Computed values

When AcHfIrO6 (P312) is calculated with hybrid DFT (HSE06), the sizes of the largest moments within atomic spheres (Ir) is 0.91 μB and the sizes of the largest moments within atomic spheres (O) is 0.18 μB. When Sb₇Te (R3m) is calculated with r²SCAN+D4, the volume is 30.6 Å³ per atom. When InSe2O5F (C2221) (at 300 K) is calculated with DFT (r2SCAN), the lattice thermal conductivity within one 100 nm grain (a) is 1.4 W/(m K), the lattice thermal conductivity within one 100 nm grain (b) is 1.1 W/(m K) and the lattice thermal conductivity within one 100 nm grain (c) is 1.2 W/(m K). We ran DFT (r2SCAN) on the point defect Si_Pt in B20 PtAl (P2₁3) (Si doping level: 6.25%) and found that its lattice constant a is 4.892 Å, its mean distance from the doped site to its 7 nearest neighbours is 2.714 Å and its change in volume per atom is 0.812 %. We ran hybrid DFT (HSE06) on A15 V3Pb (Pm-3n) and found that its lowest optical phonon at the zone centre (negative if imaginary) is 64.01 cm⁻¹. We ran hybrid DFT (HSE06) on the point defect Nᵢ in a-AlO (atomic ratio Al:O = 40:60) (averaged over sites) (remark: this method failed its lab check; a learned potential made the glass) and found that its transition level above valence band (-2/-3) is 3.55 eV, its transition level below conduction band (-2/-3) is 1.91 eV, its transition level above valence band (0/-2) is 3.04 eV, its transition level below conduction band (0/-2) is 2.43 eV, its transition level above valence band (-1/-3) is 3.41 eV and its transition level below conduction band (-1/-3) is 2.05 eV. When ScZrNiCu (F-43m) is calculated with DFT (r2SCAN), the reflectance (450 nm) is 40 %, the reflectance (550 nm) is 44 %, the reflectance (633 nm) is 41 % and the reflectance (650 nm) is 42 %. We ran DFT (r2SCAN) on Pd₄PtBi (C2/m) and found that its reflectance (450 nm) is 60 %, its reflectance (550 nm) is 65 %, its reflectance (633 nm) is 66 % and its reflectance (650 nm) is 66 %. We ran hybrid DFT (HSE06) on Li₅ThP₃ (Cmcm) and found that its theoretical least direct gap is 0.69 eV, its theoretical band gap with spin-orbit coupling is 0.64 eV and its theoretical least direct gap with spin-orbit coupling is 0.69 eV. When Co₂O₃ (Pbca) (300 K) is calculated with r²SCAN+U, the lattice thermal conductivity is 61 W/(m K), the isotopically pure lattice thermal conductivity is 62 W/(m K), the lattice thermal conductivity in 100 nm grains is 26 W/(m K), the lattice thermal diffusivity is 19 mm²/s, the isochoric heat capacity is 3.19 MJ/(m³ K) and the heat capacity weighted anharmonic linewidth percent of frequency is 0.30. We ran r²SCAN+rVV10 on BiCu3O2(SeO3)2I (Pmmn) and found that its rms displacement at 298 K (Bi, a) is 0.086 Å, its rms displacement at 298 K (Bi, b) is 0.084 Å, its rms displacement at 298 K (Bi, c) is 0.090 Å, its rms displacement at 298 K (Cu, a) is 0.107 Å, its rms displacement at 298 K (Cu, b) is 0.100 Å and its rms displacement at 298 K (Cu, c) is 0.098 Å. When interstitial O in BaLa2PtO5 (P4/mbm) is calculated with r²SCAN with HSE06 band edges (remark: further charges may be stable), the zero phonon line (hole capture at charge -2) is 2.32 eV, the relaxation energy (hole capture at charge -2) is 0.79 eV, the mean phonon energy (hole capture at charge -2) is 40 meV, the lower bound on the Huang Rhys factor (hole capture at charge -2) is 19.5, the classical barrier to nonradiative capture (hole capture at charge -2) is 0.75 eV and the emission peak if radiative (hole capture at charge -2) is 1.54 eV. When Ni₂Ta₉S₆ (P-62m) is calculated with DFT (r2SCAN), the mean Bader basin volume (Ni) is 15.0 Å³, the mean Bader basin volume (Ta) is 14.7 Å³ and the mean Bader basin volume (S) is 22.0 Å³. When WRuNiSi3 (R3m) is calculated with DFT (r2SCAN), the lattice constant a is 3.900 Å, the lattice constant c is 20.05 Å, the density is 8.067 g/cm³ and the mean distance to the nearest neighbour is 2.409 Å. When Cs2CdZnCl6 (Fm-3m) is calculated with r²SCAN with spin–orbit coupling, the valence spin splitting is 0.00 meV, the valence spin splitting coefficient α is 0.00 eV Å, the conduction spin splitting is 0.00 meV and the conduction spin splitting coefficient α is 0.00 eV Å. When CuIn₃Se₅ (P1) is calculated with a learned potential, on slabs that it relaxed and DFT didn't, the mean surface energy of the equilibrium shape, from slabs that a learned potential relaxed and DFT didn't is 0.64 J/m², the share of the equilibrium shape on its main form of face, from slabs that a learned potential relaxed and DFT didn't is 16 %, the flatness of the equilibrium shape, from slabs that a learned potential relaxed and DFT didn't is 1.05, the elongation of the equilibrium shape, from slabs that a learned potential relaxed and DFT didn't is 1.26 and the sphericity of the equilibrium shape, from slabs that a learned potential relaxed and DFT didn't is 0.943.